[r²SCAN+rVV10] Au3Ge2Bi2 (space group C2/m): elastic constant (C46) = -2.7 GPa
[r²SCAN] La2Rh2Ir3B4 (space group Fmmm): elastic constant (C44) = 94.9 GPa, elastic constant (C55) = 105 GPa, elastic constant (C66) = 96.3 GPa
[r²SCAN] KAl9O14 (space group P2_1/c): elastic constant (C46) = 8.2 GPa
[r²SCAN] Y2Si3 (space group Cmcm): elastic constant (C44) = 32.4 GPa, elastic constant (C55) = 82.0 GPa, elastic constant (C66) = 61.2 GPa